DFT results

According to HSE06 + spin-orbit coupling, the indium phosphide/GaSb0.625P0.375 heterojunction on a (001) InP substrate has a valence band lineup (InP measured from GaSb0.625P0.375) of -0.812 eV and a calculated energy gap of InP of 1.384 eV.

At the r2SCAN level, benitoite-type ZrBaSi3O9 (for T = 300 K) shows a lattice thermal conductivity κ_L of 2.6 W/(m K), a lattice thermal conductivity without isotope scattering of 2.7 W/(m K), a polycrystalline lattice thermal conductivity (100 nm grain size) of 2.0 W/(m K), a phonon thermal diffusivity D_ph of 1.4 mm²/s, a heat capacity at constant volume (C_v) of 1.92 MJ/(m³ K) and a heat-capacity-weighted anharmonic linewidth-to-frequency ratio in percent of 1.9.